Calculated properties

| formula | space group | system | method | result |
|---|---|---|---|---|
| 6H SiC (10-10)/AlN (10-10) (P63mc) junction | - | - | r²SCAN+rVV10 | work of separation 4.45 J/m²; shortest distance across 1.76 Å; interface dipole 1.85 eV |
| lisiguangite (BiCuPtS3) | - | substitutional nitrogen on the sulfur site, Wyckoff site 4a, x = 0.24, y = 0.13, z = 0.91 | r²SCAN with HSE06 band edges | transition level above valence band (0/-1) 0.01 eV; transition level below conduction band (0/-1) 1.26 eV |
| BiSbTe3 | P21/m | temperature: 600, bands: hse06, carriers: holes, doping: 19 | r²SCAN's bands fitted to HSE06's (with spin-orbit coupling) | band gap of the bands used, in HSE06 with spin-orbit coupling 0.14 eV |
| ordered Cd0.25Zn0.75Te | P-4m2 | - | LDA | lowest optical phonon at the zone centre (negative if imaginary) 36.47 cm⁻¹ |
| bismuth scandium oxide BiScO4 | P2/c | conduction electrons | r²SCAN + SOC | highest power factor over relaxation time (300 K) 4.8 ×10¹⁰ W/(m K² s); highest power factor over relaxation time (600 K) 16 ×10¹⁰ W/(m K² s); highest power factor over relaxation time (900 K) 30 ×10¹⁰ W/(m K² s) |
| aluminum plutonium americium oxide Al2PuAmO6 | Cm | - | r2SCAN | states at Fermi level with spin-orbit coupling 0.44 per eV per atom |
| calcium iron germanide CaFe2Ge2 | C2/m | (201) face | r2SCAN | surface energy 1.1 J/m2 |
| Ti3GeO8 | Cmmm | - | HSE06 | calculated least direct gap 3.14 eV; calculated band gap with spin-orbit coupling 3.14 eV |